compound  symmetry  method  remark  result
monoclinic Cs₈In₂O₇  P2₁/c  r2SCAN+rVV10  -  44 component of the elastic stiffness tensor in Voigt notation 12.0 GPa; 55 component of the elastic stiffness tensor in Voigt notation 9.3 GPa; 66 component of the elastic stiffness tensor in Voigt notation 11.1 GPa; 15 component of the elastic stiffness tensor in Voigt notation 2.4 GPa; 25 component of the elastic stiffness tensor in Voigt notation -0.4 GPa; 35 component of the elastic stiffness tensor in Voigt notation 0.6 GPa
C16H10O2S  P-1  r2SCAN+rVV10  -  24 component of the elastic stiffness tensor in Voigt notation -1.3 GPa; 25 component of the elastic stiffness tensor in Voigt notation 1.1 GPa; 26 component of the elastic stiffness tensor in Voigt notation 5.9 GPa; 34 component of the elastic stiffness tensor in Voigt notation 2.0 GPa; 35 component of the elastic stiffness tensor in Voigt notation -2.0 GPa; 36 component of the elastic stiffness tensor in Voigt notation -1.2 GPa
tetragonal Rb₂NbSCl₅  I4mm  r2SCAN+rVV10  -  11 component of the elastic stiffness tensor in Voigt notation 36.7 GPa; 12 component of the elastic stiffness tensor in Voigt notation 7.4 GPa; 13 component of the elastic stiffness tensor in Voigt notation 13.7 GPa; 33 component of the elastic stiffness tensor in Voigt notation 26.2 GPa; 44 component of the elastic stiffness tensor in Voigt notation 11.8 GPa; 66 component of the elastic stiffness tensor in Voigt notation 5.9 GPa
orthorhombic Ba₄SrPt  Cmcm  DFT-r2SCAN  elastically unstable  11 component of the elastic stiffness tensor in Voigt notation 23.4 GPa; 12 component of the elastic stiffness tensor in Voigt notation 10.9 GPa; 13 component of the elastic stiffness tensor in Voigt notation 6.7 GPa; 22 component of the elastic stiffness tensor in Voigt notation 23.2 GPa; 23 component of the elastic stiffness tensor in Voigt notation 5.3 GPa; 33 component of the elastic stiffness tensor in Voigt notation 25.5 GPa
tetragonal AgBS₂O₈  P4/ncc  DFT-r2SCAN  -  11 component of the elastic stiffness tensor in Voigt notation 51.2 GPa; 12 component of the elastic stiffness tensor in Voigt notation 36.4 GPa; 13 component of the elastic stiffness tensor in Voigt notation 20.1 GPa; 33 component of the elastic stiffness tensor in Voigt notation 108 GPa; 44 component of the elastic stiffness tensor in Voigt notation 6.4 GPa; 66 component of the elastic stiffness tensor in Voigt notation 26.0 GPa
RuRhPd2  R3m  DFT-r2SCAN  -  11 component of the elastic stiffness tensor in Voigt notation 367 GPa; 12 component of the elastic stiffness tensor in Voigt notation 158 GPa; 13 component of the elastic stiffness tensor in Voigt notation 167 GPa; 33 component of the elastic stiffness tensor in Voigt notation 376 GPa; 44 component of the elastic stiffness tensor in Voigt notation 64.3 GPa; 14 component of the elastic stiffness tensor in Voigt notation -18.4 GPa
tetragonal MnZn₂  I4₁/amd  DFT-r2SCAN  -  11 component of the elastic stiffness tensor in Voigt notation 129 GPa; 12 component of the elastic stiffness tensor in Voigt notation 50.1 GPa; 13 component of the elastic stiffness tensor in Voigt notation 77.5 GPa; 33 component of the elastic stiffness tensor in Voigt notation 132 GPa; 44 component of the elastic stiffness tensor in Voigt notation 77.1 GPa; 66 component of the elastic stiffness tensor in Voigt notation 65.0 GPa
triclinic Na₂Mn₃O₇  P1̄  r2SCAN+U  -  45 component of the elastic stiffness tensor in Voigt notation 35.9 GPa; 46 component of the elastic stiffness tensor in Voigt notation -2.5 GPa; 56 component of the elastic stiffness tensor in Voigt notation -0.8 GPa